Simulation summary

A hydrogen interstitial in GaAl₇O₁₂ (space group R-3) (at the defect's most favorable μ limit) was studied in r2SCAN with HSE06 band edges (remark: further charges may be stable), where its formation energy (EF = Eg/2) equals 2.04 eV.
Within r2SCAN with HSE06 band edges, nitrogen at the phosphorus position in GaP (at the defect's most favorable μ limit) (remark: further charges may be stable) is found to have a formation energy (EF = Eg/2) of 1.33 eV.
Interstitial H in BiZn2VO6 (space group P-1) (in the growth that favours it most) was studied in r2SCAN with HSE06 band edges, where its formation energy (EF = Eg/2) equals 0.44 eV.
Within r2SCAN with HSE06 band edges, a lithium interstitial in Si₅O(PO₄)₆ (space group R-3) (at the defect's most favorable μ limit) (remark: further charges may be stable) is found to have a formation energy (EF = Eg/2) of 1.17 eV.